Calculated properties

Zn2AlO2(AsO4) [P2/c]
functional: r²SCAN+rVV10
net magnetic moment: 0.00 μB/formula unit

Sc3Co2 [R-3]
functional: r2SCAN meta-GGA
magnetic moment: 0.00 μB/formula unit

CrMn2Br6 [C2/m]
functional: DFT-LDA
remark: another spin order may be lower
magnetic moment: 13.99 μB per formula unit

NiPd [Pmma]
functional: r2SCAN meta-GGA
net moment: 1.2 μB/formula unit

Au17InAl18S36 [Amm2]
functional: B3LYP
total magnetic moment per formula unit: 0.00 μB

AlGe2Si2As [Pmn21]
functional: r²SCAN+rVV10
magnetic moment: 0.00 μB per formula unit

delta3-MoN
functional: DFT-LDA
net moment per formula unit: 0.00 μB

FeNbO4 [F222]
functional: r2SCAN meta-GGA
magnetic moment per formula unit: 0.00 μB

BaPdBi [P-6m2]
functional: r²SCAN+rVV10
M_tot: 0.00 μB per formula unit

LaMgIr3Si [P-6m2]
functional: r2SCAN meta-GGA
magnetic moment: 0.00 μB per formula unit

YV3ZnO8 [Cc]
functional: r2SCAN meta-GGA
remark: another spin order may be lower
total spin moment: 4.00 μB/formula unit

Ba4MgSb2Te2 [P-4m2]
functional: HSE06 hybrid DFT
total spin moment: 0.00 μB per formula unit

CeAu4ZnGa [I-4m2]
functional: r2SCAN meta-GGA
remark: another spin order may be lower
total spin moment: 1.01 μB/formula unit

CaZnSn2 [P4/nmm]
functional: r2SCAN meta-GGA
net moment: 0.00 μB/formula unit

Cs2Li2TiO4 [P-1]
functional: r2SCAN meta-GGA
total magnetic moment per formula unit: 0.00 μB

A15 Nb3Pb
functional: RPBE
magnetic moment: 0.00 μB per formula unit

LiLaSn [F-43m]
functional: DFT (PBE)
magnetic moment per formula unit: 0.00 μB

filled skutterudite LaOs4Sb12
functional: PBE0
total spin moment: 0.63 μB/formula unit

PbCdGeS4 [I-4]
functional: r2SCAN meta-GGA
magnetic moment: 0.00 μB per formula unit

AgCrSTe [Cm]
functional: rSCAN
remark: another spin order may be lower
net moment per formula unit: 3.02 μB

YTi6Rh3 [Cmcm]
functional: r2SCAN meta-GGA
magnetic moment per formula unit: 0.00 μB

Pt3Sb2 [Ibam]
functional: optB86b-vdW
magnetic moment per formula unit: 0.00 μB

AgAuGa2Te2Se2 [C2]
functional: r²SCAN+rVV10
net moment per formula unit: 0.00 μB

LaBiFe2O6 [R32]
functional: SCAN
remark: another spin order may be lower
total spin moment: 9.95 μB/formula unit